First-principles data

Cs₃CuZn₂F₉ in C2/m, #12 | r²SCAN+U | energy above the convex hull: 43 meV/atom | density ρ: 5.37 g/cc